When Nb₂BaO₆ [P4/m] is calculated with DFT (r2SCAN), the average electron effective mass is 1.20 m_0.
When In₂SrAs₂O₇ [R32] is calculated with DFT (r2SCAN), the average electron effective mass is 1.20 m_0.
We ran DFT (r2SCAN) on ZrBaO₃ [Imma] and found that its density of states effective mass for electrons is 1.5 m_0, its CB effective density of states at 300 K is 4.5e+19 cm⁻³, its energy of the next conduction band above the lowest one is 0.00 eV, its effective mass (holes) is 2.1 m_0, its mh* (DOS) is 6.8 m_0 and its valence band effective density of states Nv at 300 K is 4.5e+20 cm⁻³.
We ran DFT (r2SCAN) on AgSbSe₂F₆ [C2/c] and found that its minimum antimony–fluorine bond distance d_min is 1.89 Å, its dNN(Se–Se) is 2.35 Å, its minimum silver–fluorine bond distance d_min is 2.41 Å and its minimum silver–selenium bond distance d_min is 2.78 Å.
We ran DFT (r2SCAN) on ZnIrCa [C2/m] and found that its average volume per atom is 20.6 Å^3/atom.
When C₂₂H₂₀Mn₂N₄O₁₂P₂ [P-1] is calculated with r2SCAN+rVV10, the density of states effective mass for electrons is 14 m_0, the CB effective density of states at 300 K is 1.2e+21 cm⁻³, the energy of the next same-spin conduction band above the lowest conduction band is 0.08 eV, the mh* (DOS) is 16 m_0, the valence band effective density of states Nv at 300 K is 1.6e+21 cm⁻³ and the E(VB) − E(VB−1) in the spin channel of the valence-band maximum is 0.09 eV.
When Sn₄Ga₂In₅ [C2/m] is calculated with DFT (r2SCAN), the EFG Vzz (Ga) is -3.95 ×10²¹ V/m², the EFG asymmetry parameter η at the Ga site is 0.80, the Ga quadrupolar coupling constant CQ (absolute value) is 16.3 MHz and the highest ν_NQR(Ga) is 8.98 MHz.
When ZnPtPd₆ [P4/mmm] is calculated with DFT (r2SCAN), the Drude plasma energy ħΩ_p is 4.98 eV, the r.m.s. Fermi speed is 3.21 ×10⁵ m/s, the ρ·λ is 8.09 ×10⁻¹⁶ Ω m², the smallest principal plasma frequency is 4.95 eV, the Drude plasma energy (maximum over directions) is 4.99 eV and the product of bulk resistivity and mean free path (ρ0λ) along the optimal axis is 7.97 ×10⁻¹⁶ Ω m².